formula	symmetry	case	method	remark	result
Mg3VO4	Cmmm	(010) slab, Mg2O2-terminated, with MgVO2 beneath, from the bulk band edges	HSE06	-	surface EA -0.31 eV
Cs2Pt(IO3)6	R-3	-	r²SCAN	-	elastic constant C11 58.0 GPa; elastic constant C12 21.4 GPa; elastic constant C13 9.7 GPa; elastic constant C33 46.0 GPa; elastic constant C44 18.2 GPa; elastic constant C14 -4.4 GPa
hexagonal Ge2Sb2Te5	P-3m1	(0001) surface, ending in Te over Sb	r2SCAN+rVV10	-	cleavage energy E_cl 20.1 meV Å⁻²; isotropic part of the surface stress tensor (positive for tension) 0.2 N/m
amorphous Ge34Sb11Se55	-	-	r2SCAN+D3	a learned potential made the glass	formation energy E_f -0.142 eV per atom
(NH4)2MoO4	C2/m	-	r2SCAN+rVV10	-	2p-projected electron count per N site in the occupied bands 4.2; VBM-referenced center of mass of the occupied N 2p partial DOS -6.49 eV; 1s-projected electron count per H site in the occupied bands 0.4; VBM-referenced center of mass of the occupied H 1s partial DOS -6.57 eV; 4d-projected electron count per Mo site in the occupied bands 3.5; VBM-referenced center of mass of the occupied Mo 4d partial DOS -2.97 eV
SrHfPt2Al	I-4m2	-	r²SCAN	-	modulus of rigidity (G) 32.1 GPa; Young's modulus 87.3 GPa; Poisson's ratio 0.36; D_calc 10.5 g/cm3; B 102 GPa; elastic anisotropy index Aᵁ 0.58
Li4OBrI	I4mm	-	HSE06+BSE	-	E_b (lowest direct exciton) 0.604 eV; lowest optically allowed excitonic transition energy 4.859 eV; n(589 nm) with excitonic effects 2.090
YWN3	Ama2	(010) surface, ending in N over W	r²SCAN	-	isotropic part of the surface stress tensor (positive for tension) 4.1 N/m
Sc2NS	R3m	-	PET-OMat-S (machine-learned potential)	-	softest optical mode frequency at q = 0 (negative if unstable) 210.3 1/cm
In2Te5(I)	-	-	r2SCAN+rVV10 and r2SCAN	signs depend on the cell's orientation	piezoelectric constant d31 -0.5 pC/N; piezoelectric constant d32 -0.5 pC/N; piezoelectric constant d33 1.8 pC/N; piezoelectric constant d35 -9.2 pC/N
olivine-type Mg2SiS4	-	Si self-interstitial (Si_{i}), in the growth environment that most promotes this defect	r2SCAN with HSE06 band edges	-	formation energy at the VBM for charge state -2 10.31 eV; formation energy at the VBM for charge state -3 15.07 eV
β-Ge3N4	P63/m	electrons	HSE06 with spin–orbit coupling	-	thermopower at 600 K for a doping level of 1e+18 cm⁻³ -416 μV K⁻¹; thermopower at 600 K for a doping level of 1e+19 cm⁻³ -225 μV K⁻¹; thermopower at 600 K for a doping level of 1e+20 cm⁻³ -77 μV K⁻¹
TiW2Ga	P4/mmm	-	r²SCAN	-	theoretical energy band gap 0.00 eV
BaRhAgSb2	P4/nmm	-	r2SCAN+rVV10	-	modulus of rigidity (G) 34.9 GPa; Young's modulus 91.1 GPa; Poisson's ratio 0.31; D_calc 8.00 g/cm3; B 78.3 GPa; elastic anisotropy index Aᵁ 0.14
amorphous Sb19Si18Te38.4Se24.6	-	-	r2SCAN+D3	a learned potential made the glass	formation energy E_f -0.126 eV per atom
Fr4PoS	P4/mmm	-	r2SCAN+rVV10	-	ΔE(VB1–VB2) 0.00 eV
Fe3Ni2	Pmna	(100) slab, slab thickness = 8.0 Å	GGA-PBEsol	-	vacuum work function 4.93 eV
PtAl7	Fm-3m	-	PET-OMat-S (machine-learned potential)	-	softest optical mode frequency at q = 0 (negative if unstable) 44.07 1/cm
W2MoO7	P2_1	-	r2SCAN+U+rVV10	the magnetic order is undecided	largest atomic magnetic moment 1.69 μB; magnetization 0.40 T; spin polarization ratio at the Fermi energy (absolute value) 100 %; energetic preference for ferromagnetism over the lowest-lying alternative ordering 1 meV per magnetic atom
CuAl4Si	R-3m	on the lattice of PtAl4Si	GGA-PBEsol	-	ρ × λ parallel to the c axis 17.64 10⁻¹⁶ Ω m²
WAl5	R32	+2% (10-10) biaxial strain	r2SCAN+SOC	-	density of states within about 0.2 eV of the Fermi energy 0.264 states/eV per atom; E(ε) − E(0) 11.39 meV atom⁻¹; direction-averaged in-plane stress σ_ip (positive for tension) 5.896 GPa
BiNpCl2F6	Pmmn	-	r2SCAN+rVV10	-	absolute local spin moment on Np including SOC 1.64 μB
Cs2LiAlCl6	Fm-3m	+2.25% biaxial strain parallel to (111), zero out-of-plane strain	HSE06	-	theoretical energy band gap 5.24 eV
LiBi3O4I2	Amm2	-	r2SCAN shifted to the HSE06 gap	-	a-axis refractive index at 589 nm 2.61; refractive index n_b at 589 nm 2.63; n (E ∥ c, λ = 589 nm) 2.47